Computed values

| formula | space group | functional | remark | magnetic moment [μB/formula unit] |
|---|---|---|---|---|
| As<sub>2</sub>CoEu | Cmcm | r²SCAN | - | 0.00 |
| yttrium pentaborate | P2<sub>1</sub>/c | r²SCAN | - | 0.00 |
| spinel CuRh<sub>2</sub>S<sub>4</sub> | Fd-3m | HSEsol | - | 0.71 |
| NbW2ReSe8 | P3m1 | PBEsol | - | 0.44 |
| LaAcF6 | Pmma | r²SCAN+rVV10 | - | 0.00 |
| Bi<sub>3</sub>O<sub>6</sub>Sc | R-3 | r²SCAN | - | 0.00 |
| FSSm | P4/nmm | PBEsol+SOC | other calculations of this phase find no net moment | 4.96 |
| NbNiCo4 | F-43m | TM | - | 5.04 |